DFT results

PBEsol+DMFT gives Co₃Zn₄ (R3̄m) a Sommerfeld parameter γ of 144.62 mJ/(mol K²).